| formula | space group | functional | result | expt. |
|---|---|---|---|---|
| monoclinic SiCH2Cl3 | P21/c | r²SCAN+rVV10 | shear modulus G 5.9 GPa; Young's modulus E 14.6 GPa; negative ratio of transverse to axial strain 0.24; mass per unit volume 1.88 g/cm³; K 9.2 GPa; Ranganathan–Ostoja-Starzewski anisotropy index 1.2 | - |
| orthorhombic HfIrSi | Pnma | r2SCAN | shear modulus G 124 GPa; Young's modulus E 314 GPa; negative ratio of transverse to axial strain 0.27; mass per unit volume 14.1 g/cm³; K 227 GPa; Ranganathan–Ostoja-Starzewski anisotropy index 0.09 | - |
| tetragonal ScHfZr4Ge4 | P4/m | r2SCAN | shear modulus G 85.1 GPa; Young's modulus E 208 GPa; negative ratio of transverse to axial strain 0.22; mass per unit volume 7.52 g/cm³; K 126 GPa; Ranganathan–Ostoja-Starzewski anisotropy index 0.18 | - |
| cubic Ag3BiFe4O12 | Im-3 | r2SCAN | shear modulus G 88 GPa; Young's modulus E 230 GPa | - |
| trigonal Zr2CoCuSn2 | P3m1 | r2SCAN | shear modulus G 69 GPa; Young's modulus E 173 GPa | - |
| rhombohedral TlLuTe2 | R-3m | r²SCAN+rVV10 | shear modulus G 23.2 GPa; Young's modulus E 57.8 GPa; negative ratio of transverse to axial strain 0.24; mass per unit volume 7.99 g/cm³; K 37.6 GPa; Ranganathan–Ostoja-Starzewski anisotropy index 1.3 | density = 7.73 g/cm³ (α-NaFeO2 type, X-ray density) |
| trigonal BaCaPb2Sn2 | P-3m1 | r2SCAN | shear modulus G 18 GPa; Young's modulus E 46 GPa | - |
| tetragonal YScSb | P4/nmm | r2SCAN | shear modulus G 47 GPa; Young's modulus E 116 GPa | - |
| C7H7IN2O3 | P-1 | r²SCAN+rVV10 | shear modulus G 6.7 GPa; Young's modulus E 17.6 GPa; negative ratio of transverse to axial strain 0.31; mass per unit volume 2.26 g/cm³; K 12.4 GPa; Ranganathan–Ostoja-Starzewski anisotropy index 16 | - |
| Y2Au2Sn | P42/mnm | r2SCAN | shear modulus G 36.4 GPa; Young's modulus E 95.7 GPa; negative ratio of transverse to axial strain 0.31; mass per unit volume 9.82 g/cm³; K 85.0 GPa; Ranganathan–Ostoja-Starzewski anisotropy index 0.41 | - |
| tetragonal Hf2Hg | I4/mmm | r2SCAN | shear modulus G 55.8 GPa; Young's modulus E 145 GPa; negative ratio of transverse to axial strain 0.30; mass per unit volume 14.3 g/cm³; K 123 GPa; Ranganathan–Ostoja-Starzewski anisotropy index 2.2 | - |
| orthorhombic ScIrAl2 | Cmcm | r2SCAN | shear modulus G 51.9 GPa; Young's modulus E 136 GPa; negative ratio of transverse to axial strain 0.31; mass per unit volume 7.02 g/cm³; K 121 GPa; Ranganathan–Ostoja-Starzewski anisotropy index 0.90 | - |
| tetragonal Zn3Si7P6 | P-42m | LAK | shear modulus G 64 GPa; Young's modulus E 156 GPa | - |
| trigonal Sc4In2O9 | P-3c1 | r2SCAN | shear modulus G 81 GPa; Young's modulus E 213 GPa | - |
| orthorhombic Li2Pr2Ge3 | Cmcm | r2SCAN | shear modulus G 49.7 GPa; Young's modulus E 119 GPa; negative ratio of transverse to axial strain 0.20; mass per unit volume 5.81 g/cm³; K 65.0 GPa; Ranganathan–Ostoja-Starzewski anisotropy index 0.27 | - |
| tetragonal Ti8N5 | P-4m2 | r2SCAN | shear modulus G 105 GPa; Young's modulus E 271 GPa; negative ratio of transverse to axial strain 0.29; mass per unit volume 5.02 g/cm³; K 219 GPa; Ranganathan–Ostoja-Starzewski anisotropy index 0.43 | - |
| tetragonal LiNbO3 | P4mm | r2SCAN | shear modulus G 59.3 GPa; Young's modulus E 151 GPa; negative ratio of transverse to axial strain 0.28; mass per unit volume 3.91 g/cm³; K 104 GPa; Ranganathan–Ostoja-Starzewski anisotropy index 1.7 | LiNbO3 (R3c): shear modulus = 68 GPa, Young's modulus = 170 GPa, density = 4644 kg/m³ (single crystal, 277 K); LiNbO3 (trigonal, R3c): Poisson's ratio = 0.261 (single crystal, 298 K, Hill average of single-crystal constants, adiabatic, ultrasonic pulse), bulk modulus = 114.9 GPa (single crystal, 293 K, Hill average of single-crystal constants, adiabatic, resonance) |
| tetragonal Sr2LaRh | P4/nmm | r2SCAN | shear modulus G 11.1 GPa; Young's modulus E 28.5 GPa; negative ratio of transverse to axial strain 0.29; mass per unit volume 4.35 g/cm³; K 22.2 GPa; Ranganathan–Ostoja-Starzewski anisotropy index 0.23 | - |
| orthorhombic Y7Zn3 | Amm2 | r2SCAN | shear modulus G 21.4 GPa; Young's modulus E 55.9 GPa; negative ratio of transverse to axial strain 0.31; mass per unit volume 5.09 g/cm³; K 47.8 GPa | - |
| cubic MgCd3O4 | P-43m | r2SCAN | shear modulus G 22.3 GPa; Young's modulus E 62.7 GPa; negative ratio of transverse to axial strain 0.41; mass per unit volume 5.87 g/cm³; K 111 GPa; Ranganathan–Ostoja-Starzewski anisotropy index 2.4 | - |
| HfZr2Ni4Bi2Sb2 | I-42m | r2SCAN | shear modulus G 63.7 GPa; Young's modulus E 160 GPa; negative ratio of transverse to axial strain 0.26; mass per unit volume 9.18 g/cm³; K 111 GPa; Ranganathan–Ostoja-Starzewski anisotropy index 0.05 | - |
| monoclinic YMg5Pd6 | P2/m | r2SCAN | shear modulus G 23.8 GPa; Young's modulus E 66.1 GPa; negative ratio of transverse to axial strain 0.39; mass per unit volume 7.00 g/cm³; K 99.2 GPa; Ranganathan–Ostoja-Starzewski anisotropy index 6.3 | - |
| LiCuGa2Te4 | I-4 | r²SCAN+rVV10 | shear modulus G 20.5 GPa; Young's modulus E 53.2 GPa; negative ratio of transverse to axial strain 0.30; mass per unit volume 5.35 g/cm³; K 43.6 GPa; Ranganathan–Ostoja-Starzewski anisotropy index 0.63 | - |
| CaLaRu2Ge2 | P4mm | r2SCAN | shear modulus G 43.3 GPa; Young's modulus E 109 GPa; negative ratio of transverse to axial strain 0.26; mass per unit volume 6.81 g/cm³; K 70.1 GPa; Ranganathan–Ostoja-Starzewski anisotropy index 1.1 | - |